First-principles data

formula  symmetry  theory  result
SrAl2Si2  P-3m1, no. 164  DFT (LDA)  volume of the conventional unit cell 108.2 Å³; number of atoms in the cell 5
Sn3WO6  C2/c  HSEsol  volume of the conventional unit cell 1306 Å³; number of formula units Z 8
RbSrCrO3  Cmce  PBE+U  volume of the conventional unit cell (48 atoms) 839.5 Å³; volume per atom 17.49 Å³
RbZnSb  P6_3/mmc, no. 194  DFT (r2SCAN)  volume of the conventional unit cell 202.1 Å³; number of atoms in the cell 6
YScZn  Pnma, no. 62  r²SCAN+rVV10  volume of the conventional unit cell 273.4 Å³; number of formula units Z 4
Cu4Co8Sn3Si  R-3m, no. 166  SevenNet-l3i5 (machine-learned potential)  volume of the conventional unit cell (hexagonal axes) 607.8 Å³; number of formula units Z 3
calcite LuBO3  R-3c, no. 167  hybrid DFT (HSE06)  volume of the conventional unit cell (hexagonal axes) 341.1 Å³; number of formula units Z 6
GdCoIn5  P4/mmm, no. 123  PET-OMat-S (machine-learned potential)  volume of the conventional unit cell 159.8 Å³; number of formula units Z 1
BaAu3B2  P6/mmm, no. 191  PET-MAD-S 1.6 (machine-learned potential)  volume of the conventional unit cell (6 atoms) 101.1 Å³; volume per atom 16.85 Å³
V2In  I4/mmm, no. 139  hybrid DFT (HSE06)  volume of the conventional unit cell (6 atoms) 94.30 Å³; volume per atom 15.72 Å³
ZrTiPd  P4/mmm, no. 123  r²SCAN+SOC  volume of the conventional unit cell 108.1 Å³; number of formula units Z 2; volume per atom 18.01 Å³
MgSnO3  Cmcm, no. 63  DFT (r2SCAN)  volume of the conventional unit cell 216.3 Å³; number of formula units Z 4